Computed values

Formula	Space group	Theory	Result
cubic Sr6In2ON	Fm-3m, #225	r²SCAN+rVV10	elastic constant (C11) 81.4 GPa; elastic constant (C12) 23.9 GPa; elastic constant (C44) 35.6 GPa
monoclinic C4H16I4N2O2Pb	P21/c, #14	r²SCAN+rVV10	elastic constant (C44) 7.8 GPa; elastic constant (C55) 6.1 GPa; elastic constant (C66) 6.4 GPa; elastic constant (C15) -0.1 GPa; elastic constant (C25) -0.3 GPa; elastic constant (C35) 1.6 GPa
trigonal Rb2CoAgH6	P-3m1, #164	r²SCAN	elastic constant (C11) 38.4 GPa; elastic constant (C12) 13.9 GPa; elastic constant (C13) 2.3 GPa; elastic constant (C33) 125 GPa; elastic constant (C44) 4.7 GPa; elastic constant (C14) -0.4 GPa
PtC4O2N2H10Cl2	P-1	r²SCAN+rVV10	elastic constant (C11) 17.4 GPa; elastic constant (C12) 12.5 GPa; elastic constant (C13) 8.5 GPa; elastic constant (C22) 24.3 GPa; elastic constant (C23) 13.6 GPa; elastic constant (C33) 32.6 GPa
monoclinic HfZrTiNi3PdAs4	Pm, #6	r²SCAN	elastic constant (C11) 215 GPa; elastic constant (C12) 102 GPa; elastic constant (C13) 92.8 GPa; elastic constant (C22) 226 GPa; elastic constant (C23) 106 GPa; elastic constant (C33) 260 GPa
trigonal YMg2Au3	P-3m1, #164	r²SCAN	elastic constant (C11) 142 GPa; elastic constant (C12) 64.8 GPa; elastic constant (C13) 69.9 GPa; elastic constant (C33) 90.5 GPa; elastic constant (C44) 30.8 GPa; elastic constant (C14) 12.3 GPa
hexagonal indium monotelluride	P63/mmc, #194	r²SCAN+rVV10	elastic constant (C11) 56.1 GPa; elastic constant (C12) 17.8 GPa; elastic constant (C13) 9.6 GPa; elastic constant (C33) 30.2 GPa; elastic constant (C44) 8.4 GPa
tetragonal TaNiRhPt	I-4m2, #119	r²SCAN	elastic constant (C11) 359 GPa; elastic constant (C12) 223 GPa; elastic constant (C13) 218 GPa; elastic constant (C33) 398 GPa; elastic constant (C44) 137 GPa; elastic constant (C66) 181 GPa
TbCu3Fe4O12	Im-3	r²SCAN+U	elastic constant (C11) 347 GPa; elastic constant (C12) 144 GPa; elastic constant (C44) 104 GPa
orthorhombic SrCa5Zn6	Cmmm, #65	r²SCAN	elastic constant (C44) 29.2 GPa; elastic constant (C55) 30.1 GPa; elastic constant (C66) 15.1 GPa
monoclinic AgGa5Al6	C2/m, #12	r²SCAN	elastic constant (C11) 102 GPa; elastic constant (C12) 63.0 GPa; elastic constant (C13) 71.9 GPa; elastic constant (C22) 94.3 GPa; elastic constant (C23) 70.0 GPa; elastic constant (C33) 90.2 GPa
YCuW2O8	P2/c	r²SCAN	elastic constant (C46) 13.5 GPa